RhNi$_{3}$ (111) [Pm$\bar{3}$m], film 4.1 angstroms in thickness; PBEsol+DMFT; electronic heat capacity coefficient γ 74.36 mJ/(mol K²)